hexagonal Sr2Mg17 (#194) | r²SCAN | percent change of axes for 1 percent of volume (a): 0.34 | percent change of axes for 1 percent of volume (c): 0.32
NaNdO2 (I41/amd) | r²SCAN | nearest neighbours (Na–O): 2.40 Å | nearest neighbours (Nd–O): 2.40 Å
orthorhombic La2TaO4Cl3 (#59) | r²SCAN | cohesive energy with spin-orbit coupling: 6.27 eV/atom
tetragonal Sn3O4 (#135), positive charge carriers (holes) | HSE06+SOC | highest power factor over relaxation time (300 K): 14 ×10¹⁰ W/(m K² s) | highest power factor over relaxation time (600 K): 30 ×10¹⁰ W/(m K² s) | highest power factor over relaxation time (900 K): 39 ×10¹⁰ W/(m K² s)
SrPd4O8 (R-3m), at 600 K | r²SCAN | lattice thermal conductivity (a): 5.6 W/(m K) | lattice thermal conductivity (b): 5.6 W/(m K) | lattice thermal conductivity (c): 1.8 W/(m K)
tetragonal Sr2CaMg3Sn4 (#115) | r²SCAN | states at the Fermi level: 0.29 per eV per atom
melilite-type Ca2BeSi2O7 | r2SCAN+rVV10 | bulk modulus: 121 GPa
orthorhombic CaMgAu (#62), (100) surface plane, Ca-terminated, with Mg beneath | r²SCAN | outer atoms move out from slab middle (Ca): -0.13 Å
rhombohedral RbIn2AcI6 (#146) | r2SCAN+rVV10 | energy above hull: 96 meV/atom | cohesive energy: 3.08 eV/atom | density: 4.42 g/cm³ | formation energy with spin-orbit coupling: -1.191 eV/atom
Ti3NbMn8 (P3m1) | r²SCAN | nearest neighbours (Mn–Mn): 2.42 Å | nearest neighbours (Ti–Ti): 2.86 Å | nearest neighbours (Ti–Nb): 2.87 Å
NaCrSeS (R3m) | r²SCAN | energy above hull: 7 meV/atom | cohesive energy: 3.69 eV/atom | density: 4.01 g/cm³
monoclinic Y3Hf2ZrP6 (#12) | vdW-DF-cx (remark: doubtful: it includes the strain energy of another functional's geometry) | formation energy: -1.55 eV/atom
CsRbHgCl4 (P21/m) | r2SCAN+SOC | valence spin splitting: 0.00 meV | valence spin splitting coefficient α: 0.00 eV Å | conduction spin splitting: 0.00 meV | conduction spin splitting coefficient α: 0.00 eV Å
triclinic Ca2(Se2O5)(SeO3) (#2), Ca-site Na, site 2i at 0.21 0.34 0.04, in the growth that favours it most | r2SCAN with HSE06 band edges | formation energy with Fermi level at valence band top (charge +1): 0.53 eV | formation energy with Fermi level at valence band top (charge 0): 0.91 eV | formation energy with Fermi level at valence band top (charge -1): 2.31 eV
tetragonal KNa2IrO4 (#82) | r²SCAN | mean electron effective mass: 1.30 m_e
Ca2PtAu3Sn4 (P-4m2) | r²SCAN | wavelength (dip in reflectance): 450 nm | reflectance (dip in reflectance): 46 %
BaSr (Cmmm) | r²SCAN | elastic constant (C11): 14.0 GPa | elastic constant (C12): 9.2 GPa | elastic constant (C13): 8.5 GPa | elastic constant (C22): 19.1 GPa | elastic constant (C23): 2.4 GPa | elastic constant (C33): 19.9 GPa
SrZn3 (Pmmn) | r²SCAN | resistivity times mean free path along worst axis: 42.0 ×10⁻¹⁶ Ω m²
trigonal Sr2Bi2Se5 (#164) | r2SCAN+rVV10 | elastic constant (C11): 83.0 GPa | elastic constant (C12): 23.3 GPa | elastic constant (C13): 23.9 GPa | elastic constant (C33): 46.0 GPa | elastic constant (C44): 25.6 GPa | elastic constant (C14): -11.9 GPa
monoclinic MgSi5 (#11) | r²SCAN | density: 2.29 g/cm³ | cohesive energy: 4.17 eV/atom | states at Fermi level: 0.072 per eV per atom
Ca3TiNb3N8 (R-3m) | r²SCAN | elastic constant (C11): 418 GPa | elastic constant (C12): 96.9 GPa | elastic constant (C13): 77.9 GPa | elastic constant (C33): 336 GPa | elastic constant (C44): 110 GPa | elastic constant (C14): -16.7 GPa
film of ZrGe2(010) [Cmcm] on Zr5Te4(100) [I4/m], coincidence cell 3 | r2SCAN+rVV10 | work of separation: 1.61 J/m² | shortest distance across: 2.79 Å | contact potential: 1.81 eV
orthorhombic CaY2Ag3In3 (#38) | r²SCAN | absorption of a small sphere in water (400 to 700 nm): 18 μm²/μm³ | absorption of a small sphere in water (700 to 1350 nm): 4.8 μm²/μm³
Ni2FeTi3(PO4)6 (R3) | r2SCAN+U | distance to the next valence band of its spin: 2.61 eV | distance to the valence top of the other spin: 1.81 eV